Computed values

OFR2 gives TaNi5 (space group P-62m, hexagonal) (-4.5% axial strain along [0001] at fixed cross-section) a density of states within about 0.2 eV of the Fermi energy of 0.708 states/eV per atom, a strain energy of 32.95 meV atom⁻¹ and a σ (uniaxial, tension positive) of -21.07 GPa.

DFT-PBEsol gives MgIrRhAl (space group F-43m, cubic) ((001)-plane biaxial strain: +3%, cell clamped out of plane) a density of states within about 0.2 eV of the Fermi energy of 0.288 states/eV per atom, a mean magnitude of the group velocity on the Fermi surface of 8.681 10⁵ m/s, a strain energy of 30.87 meV atom⁻¹ and a mean in-plane normal stress in the tension-positive convention of 11.30 GPa.

DFT-HSE06 gives YAgZn2 (space group Fm-3m, cubic) a density of states within about 0.2 eV of the Fermi energy of 0.326 states/eV per atom and a mean magnitude of the group velocity on the Fermi surface of 7.124 10⁵ m/s.

DFT (LDA) predicts that Co3Pd4Ni (space group Pmm2) has a density of states within about 0.2 eV of the Fermi energy of 1.256 states/eV per atom, a spin polarisation of the electronic states near the Fermi level of -77.35 % and a largest single-site spin moment (m_max) of 1.864 μB.

DFT-r2SCAN gives CaCu2Si2 (space group I4/mmm, tetragonal) (at 16 gigapascals) a density of states within about 0.2 eV of the Fermi energy of 0.267 states/eV per atom.

DFT-PBEsol predicts that Ta4Nb4MnFe (space group Cmmm, orthorhombic) (uniaxially strained by +2.4% along [010]) has a density of states within about 0.2 eV of the Fermi energy of 0.761 states/eV per atom and a σ (uniaxial, tension positive) of 5.832 GPa.

DFT-r2SCAN gives Ag3CuRu2 (space group Amm2) a density of states within about 0.2 eV of the Fermi energy of 0.654 states/eV per atom, a spin polarisation of the electronic states near the Fermi level of -50.33 % and a largest single-site spin moment (m_max) of 1.864 μB.

DFT-r2SCAN gives TaNi2In (space group Fm-3m, cubic) a density of states within about 0.2 eV of the Fermi energy of 0.537 states/eV per atom and a mean magnitude of the group velocity on the Fermi surface of 3.891 10⁵ m/s.